Compound	Space group	Theory	Remark	Result
trigonal LiRbSO	P3m1	PBE	-	volume of the unit cell (Z = 2) 187.7 Å³
luzonite AlGa3As4	-	r2SCAN	-	cell volume V 182.2 Å³; number of formula units Z 1
hexagonal strontium beryllium silicide SrBeSi	P63/mmc	r2SCAN	-	cell volume (Z = 2) 129.7 Å³
hexagonal cesium sodium selenide Cs5NaSe3	P-62m	PET-MAD-S 1.6 (machine-learned potential)	-	cell volume 407.9 Å³; number of atoms in the cell 9
rhombohedral thallium tin iodide TlSnI3	R-3	PET-OMat-S (machine-learned potential)	-	volume of the unit cell (hexagonal axes, Z = 6) 1427 Å³
double perovskite Sr2AlTaO6	Fm-3m	LDA	-	volume of the conventional unit cell 455.1 Å³; number of atoms in the cell 40; volume per atom 11.38 Å³
tetragonal indium aluminum phosphide InAlP2	P-4m2	r2SCAN	-	volume of the conventional unit cell 91.84 Å³; number of formula units Z 1
triclinic intermetallic ReWCr10	P-1	HSEsol	-	volume of the conventional unit cell 139.6 Å³; number of formula units Z 1; volume per atom 11.63 Å³
cubic cesium rubidium hafnium iodide CsRbHfI6	F-43m	PBEsol	-	volume of the unit cell (Z = 4) 1511 Å³
AlB2P2Sb	P3m1	PBEsol	-	unit cell volume (Z = 1) 99.56 Å³
monoclinic V2GeO6	C2/m	MACE-MPA-0 (machine-learned potential)	-	conventional cell volume 194.7 Å³; number of atoms in the cell 18
hexagonal intermetallic HfCuGa	P-62m	r²SCAN+SOC	-	unit-cell volume (Z = 3) 141.8 Å³
monoclinic Y2O4	C2/m	r²SCAN+rVV10	-	unit cell volume (12 atoms) 152.8 Å³
cubic intermetallic Li6AuZn	Fm-3m	r2SCAN	-	volume of the unit cell 509.8 Å³; number of formula units Z 4
orthorhombic intermetallic Cr3Ni5	Cmmm	r2SCAN	-	unit-cell volume 181.6 Å³; number of formula units Z 2
FeSi-type AlPd	-	EAM (force field)	-	volume of the conventional unit cell (Z = 4) 128.7 Å³
tetragonal copper oxide Cu3O4	I41/amd	PET-OMat-S (machine-learned potential)	doubtful: it relaxed to a cell whose proportions differ from the given one's by over 8%	cell volume (28 atoms) 311.0 Å³
monoclinic PuCs2O2F4	C2/m	SevenNet-0 (machine-learned potential)	-	unit-cell volume (18 atoms) 384.0 Å³
tetragonal AlInCu2Au2Ti2	P-4m2	PBEsol	-	unit-cell volume 124.4 Å³; number of formula units Z 1
hcp Er	-	PBEsol	-	unit cell volume (2 atoms) 61.30 Å³
monoclinic strontium tin sulfide SrSnS2	P21/c	r²SCAN+rVV10	-	unit cell volume (Z = 4) 416.0 Å³
monoclinic chromium hafnium tantalum carbide Cr3Hf2Ta3C8	P2/m	MACE-MPA-0 (machine-learned potential)	-	unit-cell volume 165.7 Å³; number of atoms in the cell 16
orthorhombic Tl4CsBrF4	Cmcm	r²SCAN+rVV10	-	volume of the conventional unit cell 1007 Å³; number of atoms in the cell 40
Ga5P2As2Sb	C2	r2SCAN	-	unit cell volume 455.2 Å³; number of atoms in the cell 20
MnP-type NiSi	Pnma	MACE-MPA-0 (machine-learned potential)	-	cell volume V (8 atoms) 96.61 Å³
orthorhombic neodymium indium telluride Nd2InTe	Cmcm	r2SCAN	-	unit-cell volume (16 atoms) 505.3 Å³
orthorhombic chromium tantalum oxide Cr3Ta8O24	Pmm2	r²SCAN+U	-	unit cell volume 406.0 Å³; number of formula units Z 1; volume per atom 11.60 Å³
tetragonal copper magnesium aluminum selenide CuMg2AlSe4	I-42m	r2SCAN	-	unit-cell volume 382.2 Å³; number of formula units Z 2; volume per atom 23.89 Å³
rock-salt NaCl	Fm-3m	SOGGA	-	unit cell volume 174.1 Å³; number of atoms in the cell 8
rhombohedral manganese uranium oxide MnUO4	R-3m	r²SCAN+U	-	conventional cell volume (hexagonal axes, 18 atoms) 214.4 Å³; volume per atom 11.91 Å³
monoclinic magnesium tantalum niobium nitride Mg3Ta2NbN6	C2/m	r2SCAN	-	unit-cell volume 249.5 Å³; number of atoms in the cell 24; volume per atom 10.40 Å³
tetragonal titanium copper gallium arsenide TiCuGaAs	P4/nmm	r²SCAN+rVV10	-	volume of the conventional unit cell 119.9 Å³; number of atoms in the cell 8